Calculated properties

formula; symmetry; case; functional; remark; result
Ni₄Pt₃; R3̄m; double counting: fixed, bands: pbesol, kelvin: 600; PBEsol+DMFT at 600 K with a fixed double counting; -; proportion of states on the magnetic ions at the poorer edge of the DMFT band gap, defined as 0 if the gap is absent or set by a broad band 0.00 %
MgAl₂SiN₄; Pmn2₁; temperature: 900, bands: hse06, carriers: holes, doping: 19; phonons at Γ and the response to a field (r2SCAN+rVV10); -; "ε_static as supplied to AMSET 8.2; effective phonon energy for polar optical scattering 108 meV"
KCrP₂Se₇; C2; -; r2SCAN+rVV10; -; atomic volume 27.0 Å^3/atom
orthorhombic antiperovskite Ca₃SiO; Pnma; evaluated at temperature T = 300 K; r2SCAN; -; "100 × F_cubic/F_harmonic at classical thermal displacements 14; four-phonon share of heat-carrying phonon scattering in per cent 16; tunnelling contribution as a percentage of thermal conductivity 15"
MoAu₅; Cmmm; -; HSE06; not the ground state; atomic volume 17.7 Å^3/atom
Na2ZnSiO4; Pna21; -; r2SCAN; -; "C44 54.2 GPa; C55 51.2 GPa; C66 20.7 GPa"
TaNiTi₂; P4/mmm; -; HISS; -; calculated bandgap energy 0.00 eV
Ca₅In₃; I4/mcm; -; r2SCAN; -; "degree of elongation of the equilibrium particle shape 1; flatness of the Wulff polyhedron 1.248; largest {hkl} Wulff area fraction 40 %; ⟨γ⟩_Wulff 0.62 J/m²; E_form (5 nm NP) -0.311 eV/atom; equilibrium crystal shape (ECS) sphericity Ψ 0.95"